First-principles data

DFT-r2SCAN run on C2GdKO6 (No. 15) finished: unit-cell volume = 534.0 Å³, number of formula units Z = 4
DFT-r2SCAN run on CaPbLa2O6 (P21/c) finished: unit cell volume = 300.4 Å³, number of atoms in the cell = 20
r2SCAN+rVV10 run on CdCl2O2PbSn (No. 8) finished: unit cell volume (14 atoms) = 292.9 Å³
DFT-r2SCAN run on Ga2AlP2As (Cm) finished: conventional cell volume = 507.4 Å³, number of atoms in the cell = 24
DFT-PBE run on InGa2As3 (I-4m2) finished: cell volume V (12 atoms) = 308.9 Å³
r2SCAN+D3(BJ) run on C6H4BrNO (P21/c) finished: cell volume = 613.2 Å³, number of atoms in the cell = 52
DFT-PBE run on GeO2Se2Sn (No. 65) finished: unit cell volume = 214.4 Å³, number of atoms in the cell = 12
r2SCAN+U run on BaCrF6Li (No. 14) finished: unit cell volume = 481.3 Å³, number of atoms in the cell = 36, volume per atom = 13.37 Å³
PBE+D3(BJ) run on LiC12 (P6/mmm) finished: cell volume = 111.5 Å³, number of formula units Z = 1
DFT-PBEsol run on CoNiCuAl (I-4m2) finished: volume of the unit cell = 89.73 Å³, number of formula units Z = 2
EAM (force field) run on AlNi2 (No. 62) (remark: doubtful: it relaxed to a cell whose proportions differ from the given one's by over 8%) finished: unit cell volume = 151.4 Å³, number of atoms in the cell = 12
r2SCAN+U run on Ge3MoO6 (No. 31) finished: unit cell volume (Z = 8) = 870.4 Å³
PET-OMat-S (machine-learned potential) run on CdMnTe2 (R3m) (remark: not the ground state) finished: unit cell volume (hexagonal axes) = 409.3 Å³, number of formula units Z = 3
DFT-r2SCAN run on Mn3Rh (No. 63) finished: cell volume (16 atoms) = 226.6 Å³
SevenNet-l3i5+D3(BJ) (machine-learned potential) run on GaNbS2Se2 (No. 6) finished: volume of the unit cell = 122.6 Å³, number of atoms in the cell = 6
r2SCAN+rVV10 run on C14H14ClNO2S (No. 2) finished: unit cell volume = 640.9 Å³, number of formula units Z = 2
DFT-PBE run on Au4Hf5Ni (No. 85) finished: cell volume (20 atoms) = 381.0 Å³
PET-MAD-S 1.6 (machine-learned potential) run on Au6Ba2PbTl5 (No. 6) finished: cell volume V = 375.1 Å³, number of formula units Z = 1, volume per atom = 26.79 Å³
DFT-HSE06 run on BiLaO4 (No. 15) finished: unit cell volume (24 atoms) = 353.3 Å³
PET-MAD-S 1.6 (machine-learned potential) run on Cs3O2S2V (No. 44) finished: unit cell volume (Z = 2) = 505.3 Å³, volume per atom = 31.58 Å³
SevenNet-0 (machine-learned potential) run on CdSnTe4Tl2 (No. 121) finished: unit cell volume = 554.6 Å³, number of formula units Z = 2, volume per atom = 34.66 Å³
r2SCAN+D3(BJ) run on Kr (Im-3m) finished: unit cell volume (2 atoms) = 94.96 Å³
EAM (force field) run on AgAu (No. 166) finished: unit cell volume (hexagonal axes) = 100.6 Å³, number of formula units Z = 3
DFT-r2SCAN run on Ga2O5Zn2 (No. 4) finished: conventional cell volume = 771.1 Å³, number of atoms in the cell = 72, volume per atom = 10.71 Å³
DFT-r2SCAN run on CeIr2 (No. 227) finished: cell volume = 436.3 Å³, number of formula units Z = 8
DFT-r2SCAN run on Zr2TiPdSi4 (Pm) finished: conventional cell volume (Z = 1) = 134.5 Å³, volume per atom = 16.81 Å³
MACE-MPA-0 (machine-learned potential) run on CrSe6Ti5 (No. 162) finished: volume of the unit cell (12 atoms) = 209.9 Å³, volume per atom = 17.49 Å³
r2SCAN+rVV10 run on tetragonal ClOY finished: volume of the conventional unit cell = 99.95 Å³, number of formula units Z = 2
DFT-r2SCAN run on Pb6S7Se2TeZn4 (No. 6) finished: unit-cell volume = 517.7 Å³, number of formula units Z = 1
DFT-r2SCAN run on C3Cr4 (No. 221) finished: unit-cell volume (Z = 1) = 68.11 Å³
SevenNet-0+D3(BJ) (machine-learned potential) run on MnO4Rb3 (No. 121) finished: volume of the conventional unit cell = 332.5 Å³, number of formula units Z = 2
DFT-PBEsol run on BiKO6Ti2 (No. 51) finished: conventional cell volume = 254.2 Å³, number of atoms in the cell = 20